When the Y-Pd-Pt compound Y₂Pd₃Pt₃ (Pmmm) is calculated with r²SCAN, the reflectance at 450 nm is 59 %, the reflectance at 550 nm is 55 %, the reflectance at 633 nm is 49 % and the reflectance at 650 nm is 48 %.

We ran r2SCAN+rVV10 and r2SCAN on zinc-blende CdTe (F-43m) and found that its Fröhlich polaron constant α of conduction electrons is 0.293, its conduction-band polaron binding energy is 6.1 meV, its conduction-band polaron mass is 0.095 mₑ, its hole Fröhlich coupling constant is 0.716, its binding energy of the hole polaron is 15 meV and its polaron-renormalized hole effective mass is 0.69 mₑ.